DFT results

At the r²SCAN level, Co3SnSi2 (space group P1) shows a mass density of 7.90 g/cc, a formation energy with respect to competing phases of 188 meV atom⁻¹, a cohesion energy of 4.59 eV atom⁻¹ and a DOS at the Fermi level of 0.22 per eV per atom. According to HSE06, Fe1 Mg2 O6 Ta1 (space group R3) has a max. abs. magnetic moment per Fe atom (within atomic spheres) of 3.99 μ_B and a max. abs. magnetic moment per O atom (within atomic spheres) of 0.13 μ_B.